compound, space group, system, theory, electronic specific heat coefficient [mJ/(mol K²)]
ZrTiVN4, "Cmc21, #36", -, PBEsol+DMFT, 5.789
V4N2PAs, P-6m2, "(11-20) surface, 4.5 Å film", PBEsol+DMFT, 29.904
Pt3Cu, -, "(110) film, about 10 Å thick ({100} on the underlying cubic axes), with Ti for the outermost Pt", PBEsol+DMFT, 18.432
BaCaNi, "P21/m, #11", +1% uniaxial strain along [100], PBEsol+DMFT, 3.948
YPtPdIn, P63mc, -, PBEsol+DMFT, 5.516
SrNi2O6, P-31m, on the lattice of SrPt2O6, PBEsol+DMFT, 25.371
CoNiW2As4, "P-3m1, #164", -, PBEsol+DMFT, 8.928
VMoS2TeSe, "Pm, #6", -, PBEsol+DMFT, 19.866
RuCo4, "I4/m, #87", -, PBEsol+DMFT, 43.820
Cr6ZnSi, "P4/mmm, #123", -, PBEsol+DMFT, 40.856
NbMoPt6, "P4/mmm, #123", -, PBEsol+DMFT, 42.616
D019 MoCo3, P63/mmc, -0.5% biaxial strain in the (0001) plane, PBEsol+DMFT, 16.672
ZrTi2WC4, "C2/m, #12", -, PBEsol+DMFT, 5.920
CoNi2Ag3Al6, Pm, -, PBEsol+DMFT, 12.71
Rh2Cu3, "I4/mmm, #139", -, PBEsol+DMFT, 28.865
LiRh2Sn, Fm-3m, -, PBEsol+DMFT, 3.296